Task: estimate the PBEsol result for Ti2CoPt2Si4 [P-3m1] (remark: without LO-TO splitting).
Answer: ω_max(Γ) 351 cm-1

Task: estimate the r2SCAN+rVV10 result for intermetallic Ti2Ni3Bi3 [P3m1, #156] (remark: the magnetic order is undecided).
Answer: maximum magnetic moment on an individual atom 0.08 Bohr magnetons, magnetic polarization J 0.01 T, magnitude of the spin polarization at the Fermi level 15 % and energy by which FM order is favored over the best competing order 0.0 meV per magnetic atom

Q: What does r2SCAN give for ScAl2Si (scandium aluminum silicide) [I4/mmm, #139]?
A: The volume-normalized absorption cross section of a small nanosphere in water (400–700 nm) is 9.3 μm²/μm³ and the volume-normalized absorption cross section of a small nanosphere in water (700–1350 nm) is 4.3 μm²/μm³.

Task: estimate the r2SCAN+SOC result for Th4N4ClF3 [Cm] (remark: doubtful: it includes the strain energy of another functional's geometry).
Answer: formation energy -2.9 eV per atom

Task: estimate the r2SCAN+rVV10 result for C9H15NO [P21, #4].
Answer: N 2p orbital occupancy per atom 3.8 and centre of gravity of the occupied N 2p states with respect to the top of the valence band -4.77 eV

Q: What does optB88-vdW give for V6CN5 [Amm2, #38] (constrained to the Ta6CN5 lattice)?
A: The DOS near EF (about ±0.4 eV) is 0.372 states/eV per atom.

Task: estimate the HSE06 result for P on Si's site next to P on Si's site in ZrSiO4 [I41/amd] (remark: shallow levels aren't counted).
Answer: highest stable charge state 2 e

Task: estimate the r2SCAN+rVV10 result for 1T-NbTe2 [P-3m1].
Answer: main component Vzz of the EFG tensor at Nb -7.88 ×10²¹ V/m², Nb-site field-gradient asymmetry parameter 0.00, magnitude of e²qQ/h at the Nb site 61.0 MHz, highest ν_NQR(Nb) 10.2 MHz, main component Vzz of the EFG tensor at Te -12.2 ×10²¹ V/m² and Te-site field-gradient asymmetry parameter 0.00